* CaMg5N4 (space group P63/mmc): r²SCAN magnetic moment 0.00 μB per formula unit